hexagonal WSi2 in P6422
functional: DFT (r2SCAN)
volume of the conventional unit cell: 120.1 Å³
number of atoms in the cell: 9

fct iron platinum
functional: MACE-MPA-0 (machine-learned potential)
cell volume: 28.16 Å³
number of atoms in the cell: 2
volume per atom: 14.08 Å³

BaScPd2Ga2 in P-3m1
functional: hybrid DFT (HSE06)
cell volume V (6 atoms): 134.0 Å³

Rb3CeNp2S6 in C2/m
functional: r2SCAN+rVV10
unit-cell volume: 694.1 Å³
number of formula units Z: 2
volume per atom: 28.92 Å³